When Co3CuAg4 (space group P3m1) is calculated with r2SCAN+rVV10, the volume of the conventional unit cell (Z = 1) is 112.9 Å³ and the volume per atom is 14.12 Å³.
When orthorhombic Co₂GeAs (space group Pmn2₁) is calculated with r2SCAN meta-GGA, the volume of the conventional unit cell (8 atoms) is 103.4 Å³ and the volume per atom is 12.93 Å³.
When orthorhombic ScGeNO₂ (space group Imma) is calculated with r2SCAN+rVV10, the volume of the conventional unit cell (Z = 4) is 201.3 Å³.
When orthorhombic KCuS (space group Pnma) is calculated with r2SCAN+SOC, the volume of the conventional unit cell (12 atoms) is 352.8 Å³.
When CaGeF6 (space group Fm-3m) is calculated with vdW-DF2, the volume of the conventional unit cell is 561.8 Å³ and the number of formula units Z is 4.
We ran DFT (PBEsol) on orthorhombic Zr₃TiO₈ (space group Immm) and found that its volume of the conventional unit cell is 291.1 Å³, its number of formula units Z is 2 and its volume per atom is 12.13 Å³.
We ran r2SCAN+rVV10 on orthorhombic BaCuScS₃ (space group Cmcm) and found that its volume of the conventional unit cell is 505.4 Å³, its number of formula units Z is 4 and its volume per atom is 21.06 Å³.
When Zr4Ta2Si3C2 (space group C2) is calculated with BEEF-vdW, the volume of the conventional unit cell (Z = 2) is 374.8 Å³.
When orthorhombic ordered Hf₁.₅ZrTi₀.₅Sn (space group Fmmm) is calculated with PET-OMat-S (machine-learned potential), the volume of the conventional unit cell is 685.5 Å³ and the number of atoms in the cell is 32.
When monoclinic Nb₃SeS₈ (space group C2/m) is calculated with rVV10, the volume of the conventional unit cell (24 atoms) is 495.0 Å³.
We ran optPBE-vdW on cubic CO (space group Fm3̄m) and found that its volume of the conventional unit cell (8 atoms) is 64.53 Å³.
We ran PBE+D3 on B2 ZrCo (space group Pm3̄m) and found that its volume of the conventional unit cell is 31.44 Å³ and its number of formula units Z is 1.
We ran HSE06 hybrid DFT on trigonal SiC (space group P3m1) and found that its volume of the conventional unit cell is 84.71 Å³, its number of formula units Z is 4 and its volume per atom is 10.59 Å³.
When tetragonal Sn₂Pb₂Se₃Te (space group P4/mmm) is calculated with r2SCAN meta-GGA, the volume of the conventional unit cell is 239.2 Å³, the number of formula units Z is 1 and the volume per atom is 29.90 Å³.
When rutile NbO₂ (space group P4₂/mnm) is calculated with PW91, the volume of the conventional unit cell is 72.00 Å³, the number of formula units Z is 2 and the volume per atom is 12.00 Å³.
We ran r2SCAN meta-GGA on monoclinic InScGaY₂N₅ (space group Cm) and found that its volume of the conventional unit cell (20 atoms) is 308.4 Å³.